Computed values

With r2SCAN + SOC, we obtain for holes in hexagonal yttrium fluoride (P63/m, #176) a Seebeck coefficient at 900 K (doping 1e+18 per cm³) of 884 μV/K, a Seebeck coefficient at 900 K (doping 1e+19 per cm³) of 686 μV/K, a Seebeck coefficient at 900 K (doping 1e+20 per cm³) of 488 μV/K and a Seebeck coefficient at 900 K (doping 1e+21 per cm³) of 294 μV/K.
With HSE06+D3, we obtain for CO2 (P42/mnm) (at 1 GPa) (remark: doubtful: two programs disagree under rVV10) a hole mass (harmonic mean over directions) of 2.849 m_e.
With LDA, we obtain for rhombohedral K3ScCl6 (potassium scandium chloride) (R-3, #148) a volume of 27.6 Å³/atom.
Calculations on monoclinic FeNbS5 (iron niobium sulfide) (P21/m, #11) with r2SCAN+rVV10 yield a mean on site force constant (Fe) of 111 N/m, a mean on site force constant (Nb) of 304 N/m and a mean on site force constant (S) of 146 N/m.
Calculations on orthorhombic In3AlSbP2As (Ima2, #46) with PET-OMAD-S+D3(BJ) (machine-learned potential) yield a formation energy of -0.12 eV/atom.
Calculations on a neutral Zr vacancy in cubic ZrVMn4 intermetallic (F-43m, #216) (24 atoms/cell) with PBEsol+DMFT yield a largest lasting moment of a d shell in the paramagnet of 0.819 μB and a largest instantaneous moment of a d shell of 2.205 μB.
With r2SCAN+rVV10, we obtain for monoclinic Y4SbPSe2 (P2/m, #10) an elastic constant (C11) of 139 GPa, an elastic constant (C12) of 39.3 GPa, an elastic constant (C13) of 55.1 GPa, an elastic constant (C22) of 145 GPa, an elastic constant (C23) of 57.4 GPa and an elastic constant (C33) of 128 GPa.
With r2SCAN+rVV10 shifted to the HSE06 gap, we obtain for triclinic C20H12Cl2N2Pd (P-1, #2) an onset of direct absorption at 1 per μm of 2.86 eV, a calculated onset above band gap of 0.13 eV, an onset of direct absorption at 10 per μm of 3.00 eV, a direct absorption at 589 nm of 0.00 per μm and an efficiency of an ideal solar cell 0.5 μm thick by direct absorption of 6.1 %.
Calculations on orthorhombic Cu2S3 (copper sulfide) (Fdd2, #43) with PET-OMat-S (machine-learned potential) yield a lowest optical phonon at the zone centre (negative if imaginary) of 15.89 cm⁻¹.
With r2SCAN+rVV10, we obtain for monoclinic Tl2InCl5 (thallium indium chloride) (C2/c, #15) an electrons per atom (filled shells, Cl 3p) of 5.4 and a band centre from the valence band top (filled shells, Cl 3p) of -1.74 eV.
With r2SCAN with HSE06 band edges, we obtain for Co at the Ga position in orthorhombic silver gallium sulfide a transition level above valence band (+1/0) of 0.24 eV, a transition level below conduction band (+1/0) of 2.15 eV, a transition level above valence band (0/-1) of 0.96 eV and a transition level below conduction band (0/-1) of 1.42 eV.
With rVV10, we obtain for rock salt europium sulfide (Fm-3m, #225) a spin moment of Eu of 6.69 μB.
Calculations on Ac3Be2CrO8 (P-3m1) with r2SCAN+U yield a net magnetic moment of 0.00 μB/atom.
With r2SCAN+rVV10, we obtain for the Ti(10-11) [P63/mmc]/CaPtO3(110) [Cmcm] interface (remark: this method failed a lab check: work of separation) a work of separation of 8.48 J/m².
Calculations on YFeB4 (Pbam) with r²SCAN yield an electrons per atom (filled shells, Y 4d) of 2.0, a band centre from the Fermi level (filled shells, Y 4d) of -4.23 eV, an electrons per atom (filled shells, Fe 3d) of 6.7, a band centre from the Fermi level (filled shells, Fe 3d) of -2.51 eV, an electrons per atom (filled shells, B 2p) of 2.5 and a band centre from the Fermi level (filled shells, B 2p) of -4.53 eV.
Calculations on hexagonal Zr2Co3Ge (zirconium cobalt germanide) (P63/mmc, #194) with r²SCAN yield a states at the Fermi level of 0.75 per eV per atom.
Calculations on rhombohedral La8P3Se5 (R-3m, #166) with r2SCAN+rVV10 yield a states at the Fermi level per eV per atom of its element (La 5d) of 0.53, a states at the Fermi level per eV per atom of its element (La 4f) of 0.094, a states at the Fermi level per eV per atom of its element (P 3p) of 0.048 and a states at the Fermi level per eV per atom of its element (Se 4p) of 0.052.
With HSE06, we obtain for tetragonal FeNi3Al4 intermetallic (P4/mmm, #123) (-2.4% isotropic strain within the (100) plane) (remark: without LO-TO splitting) a highest zone-center phonon frequency of 470 cm-1.
Calculations on tetragonal Sc2Ru4GaAl intermetallic (P4/mmm, #123) with r²SCAN yield a bulk modulus of 181 GPa.
Calculations on tetragonal Mg8Bi intermetallic (I4/mmm, #139) with optB86b-vdW yield a density of states within about 0.4 eV of the Fermi level of 0.404 states/eV per atom.
Calculations on tetragonal RhPt9Al2 intermetallic (P4/mmm, #123) with r²SCAN yield an electrons per atom (filled shells, Rh 4d) of 8.1, a band centre from the Fermi level (filled shells, Rh 4d) of -2.77 eV, an electrons per atom (filled shells, Pt 5d) of 8.9, a band centre from the Fermi level (filled shells, Pt 5d) of -3.68 eV, an electrons per atom (filled shells, Al 3p) of 2.1 and a band centre from the Fermi level (filled shells, Al 3p) of -5.16 eV.
With r2SCAN+D3(BJ), we obtain for rhombohedral Li2TiCl6 (lithium titanium chloride) (R-3, #148) (keeping the Li2HfCl6 lattice) a lowest optical phonon at the zone centre (negative if imaginary) of 89.98 cm⁻¹.
With PBEsol, we obtain for orthorhombic In2Ga2N3As (Pmm2, #25) (keeping the In2Al2N3As lattice) a lowest optical phonon at the zone centre (negative if imaginary) of 53.63 cm⁻¹.
With r²SCAN, we obtain for tetragonal YRu2RhB (yttrium ruthenium rhodium boride) (P4/mmm, #123) an interband ε2 (3 eV) of 24 and an interband ε2 (5 eV) of 12.